Calculated properties

[r²SCAN] pyrochlore Bi2Rh2O7: DOS(E_F) (with SOC) = 0.46 per eV per atom
[r²SCAN] Sr8RhPt2 (#12): DOS(E_F) (with SOC) = 0.48 per eV per atom